Computed values

| formula | symmetry | method | cell volume [Å³] | number of atoms in the cell |
|---|---|---|---|---|
| NbTaTi2Si4 | Pmm2 | PET-MAD-S 1.6 (machine-learned potential) | 121.9 | 8 |